DFT results

formula  symmetry  theory  result
Ni2Mn3V(PO4)6  No. 1  r²SCAN+U  V atomic magnetic moment μ(V) -0.81 μ_B
CuNi3S8  No. 148  r²SCAN  Cu atomic magnetic moment μ(Cu) -0.04 μ_B
Ba4Ag2Ga  R-3m  r²SCAN  Ga atomic magnetic moment μ(Ga) 0.08 μ_B
RbNiCrF6  No. 149  r²SCAN+U  Ni atomic magnetic moment μ(Ni) -1.75 μ_B; Cr atomic magnetic moment μ(Cr) 2.42 μ_B
V5CrRu4  No. 123  r²SCAN  Cr atomic magnetic moment μ(Cr) -1.32 μ_B
Mg2FeF6  No. 136  r²SCAN+U  Fe atomic magnetic moment μ(Fe) 3.48 μ_B
Zr2Co21B6  No. 225  r²SCAN  Zr atomic magnetic moment μ(Zr) -0.24 μ_B; B atomic magnetic moment μ(B) -0.09 μ_B
Mn7Fe(PO4)12  P1  r²SCAN+U  Fe atomic magnetic moment μ(Fe) 3.63 μ_B
Rb2CrNpS4  P2/m  r²SCAN+rVV10  Cr atomic magnetic moment μ(Cr) 3.08 μ_B; Np atomic magnetic moment μ(Np) 3.48 μ_B
YScMg4  No. 216  r²SCAN  Y atomic magnetic moment μ(Y) 0.16 μ_B; Sc atomic magnetic moment μ(Sc) 0.34 μ_B
Cu3MgNi4O12  No. 204  r²SCAN+U  Cu atomic magnetic moment μ(Cu) 0.10 μ_B; Ni atomic magnetic moment μ(Ni) 0.98 μ_B; O atomic magnetic moment μ(O) -0.11 μ_B
SrY3Ru  No. 51  r²SCAN  Sr atomic magnetic moment μ(Sr) 0.11 μ_B; Ru atomic magnetic moment μ(Ru) -0.05 μ_B
FeRh4PdGa2  No. 123  r²SCAN  Fe atomic magnetic moment μ(Fe) 3.41 μ_B; Rh atomic magnetic moment μ(Rh) 0.61 μ_B; Pd atomic magnetic moment μ(Pd) 0.36 μ_B
Mn2NbV3O12  No. 12  r²SCAN+U  Nb atomic magnetic moment μ(Nb) 0.03 μ_B
Rb2BaCr3F12  R-3m  r²SCAN+U  Cr atomic magnetic moment μ(Cr) 2.66 μ_B
GdRh2B2C  No. 139  r²SCAN  Gd atomic magnetic moment μ(Gd) 6.97 μ_B; Rh atomic magnetic moment μ(Rh) -0.04 μ_B; C atomic magnetic moment μ(C) -0.04 μ_B